Simulation summary

According to r2SCAN meta-GGA, Fe2TiSi (P4/mmm) has a principal EFG component Vzz at the Si site of 2.80 ×10²¹ V/m² and a (Vxx − Vyy)/Vzz at the Si site of 0.00.
According to r2SCAN meta-GGA, Mg2TiNbN4 (#10) has an interband ε2 at 3 eV of 11 and an interband ε2 at 5 eV of 5.5.
According to CAM-B3LYP, an indium atom occupying an yttrium lattice site (In(Y)) (site 3 of 3) in Y5ScN6 (#12) (1/15 substitution) has a calculated largest gap near EF of 4.120 eV and a calculated HOMO-LUMO gap of 4.120 eV.
According to r2SCAN+rVV10 with HSE06 band edges, LuIr2(100) (Fd-3m)/CaSnO3(100) (Pnma) (remark: this method failed a lab check: a barrier's change between two metals on one substrate) has a barrier height ΦBn of 0.57 eV and a barrier height ΦBp of 3.64 eV.
According to r2SCAN meta-GGA, Sc8Se3S4 (#12) has a B0 of 88 GPa.
According to r2SCAN+rVV10, P-3m1 Ta2C(01-11) on P63/mmc K3As(0001) has a minimum atom–atom distance between film and substrate of 2.56 angstrom and an interface dipole of 2.89 eV.
At the r2SCAN meta-GGA level, Sr8RhAgAu2 (#10) shows an ωp of 2.35 eV, a √⟨v_F²⟩ of 3.75 ×10⁵ m/s, an interconnect figure of merit ρλ of 36.7 ×10⁻¹⁶ Ω m², a lowest Drude plasma frequency of 2.10 eV, a largest principal value of ωp of 2.61 eV and a ρλ product along the best axis of 31.0 ×10⁻¹⁶ Ω m².
According to r2SCAN meta-GGA, Ca3Ga3Al (#12) has a C46 of 4.2 GPa.
At the DFT-LDA level, Co2ScO6 (P-31m) (on the lattice of Co2BiO6) shows a total magnetic moment per atom of 0.33 μB/atom.
According to r2SCAN meta-GGA, Y2NiIr3Ge4 (#115) has a mean Bader atomic volume of yttrium of 15.1 Å³, a mean Bader atomic volume of nickel of 14.1 Å³, a mean Bader atomic volume of iridium of 23.2 Å³ and a mean Bader atomic volume of germanium of 15.2 Å³.
According to r2SCAN meta-GGA, Y3RuO7 (#20) (calculated at 300 K) has a lattice heat conductivity of 2.2 W/mK, a κ_lat without phonon-isotope scattering of 2.2 W/mK, a lattice thermal conductivity at a crystallite size of 100 nm of 1.8 W/mK, a lattice heat diffusivity of 0.87 mm²/s, an isochoric volumetric heat capacity of 2.52 MJ/(m³ K) and an anharmonic linewidth/frequency (heat-capacity-weighted, %) of 6.1.
At the r2SCAN+rVV10 with HSE06 band edges level, an interstitial copper atom (Cu(i)) in Sn(PF6)F (#1) (remark: further charges may be stable) shows an unpaired electron count at charge +3 of 2, an unpaired electron count at charge +2 of 1, an unpaired electron count at charge +1 of 0.00 and an unpaired electron count at charge -1 of 0.00.
According to r2SCAN meta-GGA, YPt3Si (#107) has an yttrium 4d density of states at the Fermi energy per eV per yttrium atom of 0.56, a platinum 5d density of states at the Fermi energy per eV per platinum atom of 0.23 and a silicon 3p density of states at the Fermi energy per eV per silicon atom of 0.31.
According to r2SCAN meta-GGA, the (10-10) surface of Sm2Co7B3 (P6/mmm) (ending in Sm4Co4 over CoB3 and, on the other side, ending in CoB3 over 8 Co) has a surface energy averaged over both terminations of 2.29 J m⁻² and a directionally averaged mean tensile surface stress f of 1.5 N/m.
At the r2SCAN meta-GGA level, the (001) facet of Ba3Sn5 (#63) (half a layer of Sn termination above BaSn3) shows a WF of 3.66 eV.
According to vdW-DF-cx, NbW6CN6 (#156) has a density of states within about 0.4 eV of the Fermi energy of 0.428 states/eV per atom.